r2SCAN+rVV10 run on ZnNb₂SbTe₃ in Pm finished: unit cell volume (7 atoms) = 174.5 Å³
r2SCAN+rVV10 run on η-Ti₃N₂ in R-3m finished: cell volume (hexagonal axes, 15 atoms) = 170.0 Å³
DFT-PBEsol run on TaNO in C2/m finished: conventional cell volume (Z = 8) = 321.8 Å³, volume per atom = 13.41 Å³
DFT-r2SCAN run on Fe₅Co₃ in Pn-3m finished: volume of the unit cell = 182.7 Å³, number of atoms in the cell = 16
DFT-r2SCAN run on Pd2TiIn in Fm-3m finished: cell volume V = 262.2 Å³, number of formula units Z = 4
TM run on Hf₂N (dihafnium nitride) in P-3m1 finished: volume of the conventional unit cell (Z = 1) = 45.85 Å³
HSE06+D3(BJ) run on C₄H₁₀Br₂CuN₁₀ in P-1 finished: unit cell volume (27 atoms) = 290.9 Å³, volume per atom = 10.77 Å³
DFT-r2SCAN run on Yb₃LuPd₄ in Im-3m finished: volume of the unit cell (16 atoms) = 327.7 Å³
DFT-r2SCAN run on MnCoSn₄ in I422 (remark: doubtful) finished: unit-cell volume = 236.5 Å³, number of formula units Z = 2
r2SCAN+D3(BJ) run on SiP in R-3m finished: unit cell volume (hexagonal axes) = 242.2 Å³, number of formula units Z = 6
r2SCAN+D3(BJ)-ATM run on VIn₃O₄Cl₄ in Fmm2 finished: volume of the conventional unit cell = 904.5 Å³, number of formula units Z = 4
PET-OMAD-S (machine-learned potential) run on Zr₄TiGa in P4/mmm finished: cell volume (6 atoms) = 120.3 Å³
SG4 run on ScZr₂MgN in P4/mmm finished: cell volume V (Z = 1) = 89.59 Å³
PET-OMat-S (machine-learned potential) run on Cs₃KAg₂Sb₂ in Pm finished: unit cell volume (8 atoms) = 336.1 Å³
DFT-r2SCAN run on Zr₉Ti in Amm2 finished: cell volume = 458.0 Å³, number of atoms in the cell = 20
DFT-r2SCAN run on MoRh₂ in Pnma finished: cell volume (12 atoms) = 170.4 Å³